DFT results

r²SCAN+U gives TlRa2Cu2CmO7 [Pmm2, no. 25] an energy above hull of 3 meV/atom, a density of 9.46 g/cm³, a net moment of 0.00 μB per formula unit and a formation energy with spin-orbit coupling of -1.989 eV/atom.

DFT-r2SCAN predicts that Sr2LaBiO6 [P21/c] has an energy above hull of 0.0 meV/atom, a cohesive energy of 5.28 eV/atom, a density of 6.47 g/cm³ and a formation energy with spin-orbit coupling of -2.548 eV/atom.

r²SCAN+U gives K2Mn(SO4)2·2H2O [P-1, no. 2] a mean electron effective mass of 0.53 electron masses.

DFT-r2SCAN gives BaCu2In5 [Immm] a resistivity times mean free path along worst axis of 22.5 ×10⁻¹⁶ Ω m².

DFT-r2SCAN predicts that Mg2Pd9Au intermetallic [P4/mmm, no. 123] has a permittivity at 633 nm (ε1) of -9.6 and a permittivity at 633 nm (ε2) of 16.

r²SCAN with HSE06 band edges predicts that a F interstitial (F_i) in zirconium(IV) fluoride (ZrF4) [P2_1/c, no. 14] has a zero phonon line (electron capture at charge 0) of 5.42 eV, a relaxation energy (electron capture at charge 0) of 2.61 eV, an emission peak if radiative (electron capture at charge 0) of 2.81 eV and an emission width at 300 K (electron capture at charge 0) of 1.01 eV.

r²SCAN+rVV10 predicts that C13H11CuNO4 [Cc] has an energy above hull of 192 meV/atom, a cohesive energy of 5.16 eV/atom and a density of 1.86 g/cm³.

r²SCAN+rVV10 with HSE06 band edges predicts that Cm InGa3N4(010) [wurtzite (11-20)] covered by Fm-3m AgCl(100) has a valence offset (film less substrate) of -0.396 eV and a conduction offset (film less substrate) of -0.225 eV.